Calculated properties

| compound | space group | theory | remark | result |
|---|---|---|---|---|
| Hf$_{3}$ZrZn$_{2}$N$_{2}$ | Cm, monoclinic | r2SCAN meta-GGA | - | cell volume 248.5 Å³; number of atoms in the cell 16 |
| body-centered cubic Ar | - | r2SCAN+D3(BJ) | doubtful: two programs disagree under rVV10 | cell volume (2 atoms) 76.15 Å³; volume per atom 38.08 Å³ |
| SnSTe | F$\bar{4}$3m, cubic | MACE-MPA-0 (machine-learned potential) | - | cell volume (Z = 16) 1411 Å³; volume per atom 29.39 Å³ |
| MgPd$_{2}$Ga | P4/mmm, tetragonal | HISS | doubtful: it relaxed to a cell whose proportions differ from the given one's by over 8% | cell volume (4 atoms) 59.47 Å³; volume per atom 14.87 Å³ |